{"compound": "Al8N2P4SbAs", "space_group": "No. 42", "system": "+3% uniaxial deformation along [001]", "method": "PBEsol", "density of electronic states g(E) within roughly 0.4 eV on either side of the Fermi level [states/eV per atom]": 0.084, "total energy per atom referenced to zero strain [meV per atom]": 3.309, "uniaxial stress (tension positive) [GPa]": 1.923}
{"compound": "C36H24N6O8S4Zn2", "space_group": "No. 2", "method": "r2SCAN+rVV10 shifted to the HSE06 gap", "refractive index n (λ → ∞)": 1.82, "optical permittivity ε_opt": 3.30, "index of refraction n for 589 nm light": 1.88, "birefringence Δn at long wavelengths": 0.229, "birefringence at a wavelength of 589 nm": 0.255, "reciprocal dispersive power": 18}
{"compound": "C10H6BrN3S", "space_group": "P-1", "method": "r2SCAN+rVV10", "effective mass of holes in a direction inclined at 23° to [1−11] [m_0]": 0.96, "effective mass of holes in a direction inclined at 9° to [111] [m_0]": 8.7, "m_h* (27° from a*) [m_0]": 16}
{"compound": "MnPuCl6", "space_group": "No. 12", "method": "r2SCAN+U+rVV10", "average QTAIM charge of Mn [e]": 1.48, "average QTAIM charge of Pu [e]": 2.26, "average QTAIM charge of Cl [e]": -0.62}
{"compound": "LaCuMnSe3", "space_group": "No. 11", "method": "r2SCAN", "stiffness matrix element C46 [GPa]": -2.8}
{"compound": "RbUReO6", "space_group": "No. 44", "method": "r2SCAN+U", "energy above hull (E_hull) [meV per atom]": 117, "theoretical density [g/cm³]": 6.57}
{"compound": "K2PaTe3O12", "space_group": "No. 166", "method": "r2SCAN", "density of states at the Fermi level with spin-orbit coupling [per eV per atom]": 0.08}
{"compound": "Ni2Ru2Rh7", "space_group": "No. 2", "method": "r2SCAN", "average QTAIM charge of Ni [e]": 0.16, "average QTAIM charge of Ru [e]": 0.17, "average QTAIM charge of Rh [e]": -0.09}
{"compound": "FeCo2Ga3", "space_group": "No. 123", "system": "+3% biaxial strain parallel to (001), zero out-of-plane strain", "method": "SevenNet-0 (machine-learned potential)", "total energy per atom referenced to zero strain [meV per atom]": 20.01, "mean in-plane stress (negative in compression) [GPa]": 7.996}
{"compound": "Ca2CuZn7", "space_group": "No. 115", "method": "r2SCAN", "hyperbolic bandwidth [eV]": 0.00, "mean imaginary dielectric constant ε₂ due to interband transitions at wavelengths of 800 to 2500 nm": 31}
{"compound": "GeSe2", "space_group": "Fdd2", "system": "(010) surface, ending in half a plane of Se over Ge and, on the other side, ending in half a plane of Se over Se and Ge", "method": "r2SCAN+rVV10", "mean surface excess energy per unit area [J/m^2]": 0.43, "occupied surface-state level above the bulk VBM [eV]": 0.49, "average of the principal surface stresses (mean of both faces, tension positive) [N/m]": 0.3}
{"compound": "Fe3In2GaO9", "space_group": "No. 193", "method": "r2SCAN+U", "largest site-resolved magnetic moment [μ_B]": 3.80, "J_s [T]": 0.00, "min(E_non-FM) − E_FM [meV per magnetic atom]": -218}
{"compound": "ordered Mo0.375W0.625", "space_group": "No. 229", "method": "HSE06", "density of electronic states g(E) within roughly 0.2 eV on either side of the Fermi level [states/eV per atom]": 0.368}
{"compound": "SiTe2", "space_group": "P63/mmc", "method": "vdW-DF3-opt2", "total magnetic moment per atom [μB per atom]": 0.00}
{"compound": "HfSiO4", "space_group": "I41/amd", "system": "Si on Hf's site next to a vacancy of Hf", "method": "r2SCAN", "remark": "the host may rearrange around Si_Hf–v_Hf(+3); the host may rearrange around Si_Hf–v_Hf(+2)", "charge-state transition level (2+/3+) referenced to the VBM [eV]": -0.30}
{"compound": "MoCrPt6", "space_group": "No. 123", "method": "PBEsol+DMFT", "maximum PM-phase persistent d-shell moment [μ_B]": 3.943, "max. instantaneous d moment [μ_B]": 4.093}
{"compound": "Al2BiSb", "space_group": "No. 115", "method": "r2SCAN+rVV10", "formation energy [eV/atom]": -0.10}
{"compound": "LaBiO4", "space_group": "C2/c", "method": "Boltzmann equation in r2SCAN", "off-diagonal share of the lattice thermal conductivity at room temperature from r2SCAN Boltzmann transport [%]": 7.09, "anisotropy factor κ_lat(max)/κ_lat(min) at room temperature from the BTE with the r2SCAN meta-GGA": 1.47, "smallest principal value of the lattice thermal conductivity tensor at room temperature from the Boltzmann transport equation with r²SCAN [W/m·K]": 3.72, "mean relative phonon linewidth at room temperature (BTE, r2SCAN) [%]": 2.41, "r2SCAN direction-averaged lattice thermal conductivity κ_L at room temperature [W/m·K]": 4.4}
{"compound": "Ge2Se3", "space_group": "R-3m", "method": "Boltzmann equation in r2SCAN+rVV10", "off-diagonal share of the lattice thermal conductivity at room temperature from r2SCAN Boltzmann transport [%]": 4.28, "mean relative phonon linewidth at room temperature (dispersion-corrected r2SCAN) [%]": 2.5}
{"compound": "Mg2CdSc6In3", "space_group": "C2/m", "system": "+1.2% biaxial strain in the (100) plane", "method": "r2SCAN", "lowest optical phonon frequency at Γ (imaginary shown as negative) [cm-1]": 52.84}
{"compound": "Y4SiCSb", "space_group": "No. 63", "method": "r2SCAN", "real dielectric function ε_1(633 nm)": 7.9, "imaginary permittivity ε″ at 633 nm": 12}
{"compound": "Ni2V2O7", "space_group": "No. 14", "system": "300 K", "method": "r2SCAN+U", "ω at 50% κ_ph accumulation [cm-1]": 67, "ω at 90% κ_ph accumulation [cm-1]": 118}
{"compound": "ZrAuGa", "space_group": "No. 186", "method": "PBEsol", "elastic stiffness c33 [GPa]": 185.1, "elastic stiffness c44 [GPa]": 76.89, "direction-averaged ω_p [eV]": 2.597, "Drude ħω_p (ab-plane component) [eV]": 2.746, "bare c-axis plasma frequency ω_p,c [eV]": 2.272, "direction-averaged ρλ [10⁻¹⁶ Ω m²]": 30.98}
{"compound": "Cd4BeS5", "space_group": "No. 82", "system": "positive charge carriers (holes)", "method": "r2SCAN+SOC", "Seebeck coefficient at room temperature and a carrier concentration of 1e+18 cm⁻³ [μV/K]": 608, "Seebeck coefficient at room temperature and a carrier concentration of 1e+19 cm⁻³ [μV/K]": 411, "Seebeck coefficient at room temperature and a carrier concentration of 1e+20 cm⁻³ [μV/K]": 226, "Seebeck coefficient at room temperature and a carrier concentration of 1e+21 cm⁻³ [μV/K]": 80}